{"formula": "tantalum diarsenide", "sg": "P-1, No. 2", "xc": "DFT (PBEsol)", "unit-cell volume (6 atoms) [Å³]": 106.2}
{"formula": "rubidium potassium lithium arsenide (Rb3K2LiAs2)", "sg": "R-3m, No. 166", "xc": "HSE06 hybrid DFT", "conventional cell volume (hexagonal axes, 24 atoms) [Å³]": 832.2}
{"formula": "Rb2AuInI6", "sg": "Fm-3m", "xc": "DFT (PBE)", "unit-cell volume [Å³]": 1693, "number of atoms in the cell": 40}
{"formula": "indium gallium nitride (InGaN2)", "sg": "R3m, No. 160", "xc": "PBE+D3", "volume of the unit cell (hexagonal axes) [Å³]": 165.5, "number of formula units Z": 3}
{"formula": "intermetallic Ti3W2", "sg": "P42/mnm, No. 136", "xc": "r2SCAN+rVV10", "unit cell volume [Å³]": 483.9, "number of atoms in the cell": 30}
{"formula": "bcc sodium", "xc": "DFT (PBEsol)", "cell volume V [Å³]": 71.67, "number of atoms in the cell": 2}
{"formula": "MgCdTe2", "sg": "Cm", "xc": "OFR2", "unit cell volume [Å³]": 536.2, "number of atoms in the cell": 16}
{"formula": "lithium iridium germanide (LiIrGe)", "sg": "Fdd2, No. 43", "xc": "r2SCAN meta-GGA", "unit cell volume (24 atoms) [Å³]": 310.1}
{"formula": "NaBiS2", "sg": "P4/mmm", "xc": "DFT (PBEsol)", "unit-cell volume [Å³]": 89.48, "number of atoms in the cell": 4, "volume per atom [Å³]": 22.37}
{"formula": "AgIn3Ga2S4Se4", "sg": "P-4, No. 81", "xc": "DFT (PBEsol)", "unit-cell volume [Å³]": 347.1, "number of formula units Z": 1, "volume per atom [Å³]": 24.79}
{"formula": "calcium silver tin arsenide (Ca3Ag2Sn2As4)", "sg": "P-3m1, No. 164", "xc": "r2SCAN+rVV10", "conventional cell volume [Å³]": 277.6, "number of formula units Z": 1}
{"formula": "nickel platinum sulfide (NiPtS2)", "sg": "Pmmm, No. 47", "xc": "r2SCAN+rVV10", "cell volume (4 atoms) [Å³]": 67.64, "volume per atom [Å³]": 16.91}
{"formula": "HfPbSi2O8", "sg": "I-4m2, No. 119", "xc": "HSE06 hybrid DFT", "unit cell volume (24 atoms) [Å³]": 265.4}
{"formula": "Mg2SiSe4", "sg": "Fd-3m, No. 227", "xc": "DFT (PBEsol)", "volume of the unit cell [Å³]": 1230, "number of formula units Z": 8}
{"formula": "Pb5C3Ge2", "sg": "P3m1, No. 156", "xc": "PET-MAD-S 1.6 (machine-learned potential)", "unit cell volume [Å³]": 238.7, "number of atoms in the cell": 10}
{"formula": "Hg2SeTe", "sg": "P-4m2", "xc": "Stillinger-Weber (force field)", "unit-cell volume [Å³]": 123.4, "number of atoms in the cell": 4}
{"formula": "La5Ni2PtGa2Si3BrF", "sg": "P3m1, No. 156", "xc": "r2SCAN+rVV10", "unit cell volume [Å³]": 328.8, "number of formula units Z": 1}
{"formula": "potassium magnesium chloride (K6MgCl8)", "sg": "Fm-3m, No. 225", "xc": "r2SCAN meta-GGA", "unit-cell volume [Å³]": 1897, "number of formula units Z": 4}
{"formula": "indium gallium arsenide (In2GaAs3)", "sg": "Cm, No. 8", "xc": "DFT-LDA", "unit cell volume [Å³]": 308.7, "number of formula units Z": 2}
{"formula": "intermetallic Ni3Zn3Pb2", "sg": "Pmm2, No. 25", "xc": "DFT (PBE)", "cell volume V (8 atoms) [Å³]": 137.8, "volume per atom [Å³]": 17.23}
{"formula": "intermetallic ScTa2VRu4", "sg": "P4/mmm, No. 123", "xc": "r2SCAN meta-GGA", "volume of the conventional unit cell (8 atoms) [Å³]": 122.5}
{"formula": "Na5GaSe4", "sg": "P21/m", "xc": "DFT (PBE)", "unit-cell volume (Z = 2) [Å³]": 524.8}
{"formula": "BaCrPF", "sg": "P4/nmm, No. 129", "xc": "r2SCAN meta-GGA", "conventional cell volume (8 atoms) [Å³]": 164.5}
{"formula": "CaLaAs", "sg": "P4/nmm", "xc": "r2SCAN+rVV10", "cell volume (Z = 2) [Å³]": 165.2}
{"formula": "tungsten indium oxide (WInO4)", "sg": "Cmmm, No. 65", "xc": "r2SCAN meta-GGA", "unit cell volume (12 atoms) [Å³]": 145.5, "volume per atom [Å³]": 12.12}
{"formula": "lithium potassium fluoride (LiKF2)", "sg": "P4/mmm, No. 123", "xc": "SevenNet-0 (machine-learned potential)", "unit cell volume [Å³]": 61.94, "number of formula units Z": 1}
{"formula": "bismuth antimonide (BiSb3)", "sg": "R-3m, No. 166", "xc": "r2SCAN meta-GGA", "volume of the unit cell (hexagonal axes) [Å³]": 799.2, "number of atoms in the cell": 24}
{"formula": "Ti2CAs", "sg": "R-3m, No. 166", "xc": "r2SCAN meta-GGA", "volume of the unit cell (hexagonal axes, 12 atoms) [Å³]": 160.7}
{"formula": "orthorhombic lithium gallium selenide", "xc": "r2SCAN meta-GGA", "unit-cell volume [Å³]": 375.2, "number of atoms in the cell": 16, "volume per atom [Å³]": 23.45}
{"formula": "AsTe2", "sg": "C2/m, No. 12", "xc": "r2SCAN+rVV10", "cell volume (Z = 4) [Å³]": 376.1, "volume per atom [Å³]": 31.34}
{"formula": "Ti8Ge15RuO48", "sg": "P1, No. 1", "xc": "HSE06 hybrid DFT", "volume of the conventional unit cell (72 atoms) [Å³]": 929.5}
{"formula": "hafnium thallium nitride (Hf5Tl2N3)", "sg": "R-3m, No. 166", "xc": "r2SCAN meta-GGA", "unit cell volume (hexagonal axes) [Å³]": 472.0, "number of formula units Z": 3, "volume per atom [Å³]": 15.73}